First-principles data

| Crystal | Symmetry | Theory | Remark | Result |
|---|---|---|---|---|
| Zr3CN2 | Cm | SOGGA11 | - | unit-cell volume 150.5 Å³; number of atoms in the cell 12; volume per atom 12.55 Å³ |
| Ta$_2$Rh$_3$ | I4/mmm, #139 | PBEsol | - | unit-cell volume (Z = 2) 154.0 Å³ |
| SiGe | Pmm2, #25 | SevenNet-l3i5 (machine-learned potential) | - | unit-cell volume 175.3 Å³; number of formula units Z 4; volume per atom 21.91 Å³ |
| NiTi2NbN5 | Cm | r2SCAN | - | unit-cell volume 191.3 Å³; number of atoms in the cell 18 |
| TiTc | Pm-3m | PBEsol | - | unit-cell volume (Z = 1) 28.88 Å³ |
| CaPd$_3$In$_5$ | Cmcm, #63 | r2SCAN | - | unit-cell volume 829.1 Å³; number of atoms in the cell 36; volume per atom 23.03 Å³ |
| GeSi$_3$ | Pmn2$_1$, #31 | r2SCAN | - | unit-cell volume 165.8 Å³; number of formula units Z 2 |
| Na$_3$Sn$_2$GeP$_3$ | Cm, #8 | r²SCAN+rVV10 | - | unit-cell volume (18 atoms) 436.9 Å³; volume per atom 24.27 Å³ |
| MgS$_2$O$_6$ | R3, #146 | rVV10 | - | unit-cell volume (hexagonal axes, 27 atoms) 380.0 Å³ |
| CsKWO$_4$ | C2/m, #12 | r2SCAN | - | unit-cell volume (28 atoms) 589.1 Å³ |
| Zn$_4$In$_3$GaAs$_4$Te$_4$ | P1, #1 | r²SCAN+rVV10 | - | unit-cell volume 438.2 Å³; number of formula units Z 1; volume per atom 27.39 Å³ |
| Co2CuAl4 | R-3m | GAM | doubtful: it relaxed to a cell whose proportions differ from the given one's by over 8% | unit-cell volume (hexagonal axes) 269.9 Å³; number of formula units Z 3; volume per atom 12.85 Å³ |
| KNpF$_8$ | P4/nmm, #129 | r2SCAN | - | unit-cell volume (Z = 2) 292.4 Å³; volume per atom 14.62 Å³ |
| ordered In$_{0.75}$Al$_{0.25}$Bi | Pm, #6 | HSE06 | - | unit-cell volume 293.4 Å³; number of atoms in the cell 8; volume per atom 36.68 Å³ |
| Y$_2$Cu$_4$ZnGe$_3$ | P$\bar{4}$m2, #115 | r2SCAN | - | unit-cell volume 165.3 Å³; number of formula units Z 1 |
| EuMgF$_4$ | Cmc2$_1$, #36 | PBE | - | unit-cell volume 336.7 Å³; number of atoms in the cell 24 |